tetragonal Ba₃ZrSn₂O₉ (#123) | rigid-ion Morse (force field) | volume of the unit cell (Z = 1): 214.6 Å³ | volume per atom: 14.31 Å³
tetragonal Cs₂SH₂Br₄ (#139) | DFT-r2SCAN | unit cell volume: 587.9 Å³ | number of formula units Z: 2
hexagonal Zr₆GaBi₂ (#189) | PET-OMat-S (machine-learned potential) | volume of the conventional unit cell (Z = 1): 207.3 Å³ | volume per atom: 23.03 Å³
LiCa2NSe (P4/mmm) | WC | cell volume (Z = 1): 91.15 Å³
rhombohedral Ga₄C₃ (#166) | SOGGA | cell volume (hexagonal axes, Z = 3): 254.7 Å³
cubic CeIn₃ (#221) | MACE-MPA-0 (a learned potential that was trained on PBE), at its own relaxed structure and not DFT's | volume of the conventional unit cell: 104.5 Å³ | number of formula units Z: 1
rhombohedral Ca₂SbCl (#166) | r2SCAN+rVV10 | unit cell volume (hexagonal axes, Z = 3): 353.3 Å³
tetragonal CeCu₂Ge₂ (#139) | DFT-r2SCAN | cell volume V: 175.6 Å³ | number of formula units Z: 2